Simulation summary

- orthorhombic Pt3Zn7 (Imm2): r²SCAN unit cell volume 1401 Å³, number of atoms in the cell 80
- monoclinic In2GeBi2 (C2/m): PET-OMat-S (machine-learned potential) conventional cell volume (Z = 4) 573.1 Å³
- tetragonal Ba5Sn3O (I4/mcm): r2SCAN+rVV10 cell volume (36 atoms) 1364 Å³
- half-Heusler HfCoSb (F-43m): AM05 unit cell volume (Z = 4) 214.3 Å³
- hexagonal MnNiP (P-62m): GGA-PBE unit cell volume (9 atoms) 103.0 Å³
- trigonal Zr3S4Te2 (P-3m1): rVV10 cell volume (Z = 1) 232.1 Å³
- tetragonal Hf3SnO8 (P-4m2): MACE-MPA-0 (machine-learned potential) cell volume V (12 atoms) 136.2 Å³
- monoclinic VCdBr4 (C2/m): r2SCAN+D3(BJ) cell volume 327.5 Å³, number of atoms in the cell 12
- rhombohedral Nb7Mn6 (R-3m): r²SCAN cell volume V (hexagonal axes, Z = 3) 601.2 Å³
- orthorhombic Ti3Fe3Ir3InGa2 (Imm2): r²SCAN unit-cell volume (24 atoms) 329.4 Å³
- hexagonal Nb4Al3 (P6/mmm): r2SCAN+SOC unit-cell volume (Z = 1) 117.3 Å³
- zinc-blende gallium monoarsenide: AFQMC cell volume (8 atoms) 180.5 Å³, volume per atom 22.57 Å³
- trigonal BaSr2MgSi2O8 (P-3m1): DFT-LDA unit cell volume (14 atoms) 176.0 Å³, volume per atom 12.57 Å³
- monoclinic Zr2VCo2Cu (C2/m): GGA-PBEsol volume of the conventional unit cell (12 atoms) 170.0 Å³
- rhombohedral Hg3Zn4Se7 (R3): GGA-PBEsol cell volume V (hexagonal axes, 42 atoms) 1045 Å³
- VO2(ClO2) (Cmc21): r2SCAN+rVV10 unit cell volume (Z = 4) 326.2 Å³
- hexagonal LuIr (P63/mmc): AM05 conventional cell volume (4 atoms) 84.72 Å³
- tetragonal KLaTi2O6 (I-42m): MACE-MPA-0 (machine-learned potential) unit-cell volume (20 atoms) 241.9 Å³
- double perovskite strontium aluminum niobate: MACE-MPA-0+D3(BJ) (machine-learned potential) unit cell volume 478.3 Å³, number of atoms in the cell 40
- YbP2N4 (Cc): r²SCAN volume of the conventional unit cell (Z = 4) 322.8 Å³, volume per atom 11.53 Å³
- orthorhombic Ta2AsP (Imm2): GGA-PBE conventional cell volume (8 atoms) 134.2 Å³
- monoclinic Rh7Sn3 (C2/m): r²SCAN cell volume V (Z = 2) 309.6 Å³
- rhombohedral YGaN2 (R3m): HSE volume of the unit cell (hexagonal axes, Z = 6) 351.6 Å³, volume per atom 14.65 Å³
- cubic DyAgCu4 (F-43m): PET-OMat-S (machine-learned potential) volume of the unit cell 362.6 Å³, number of formula units Z 4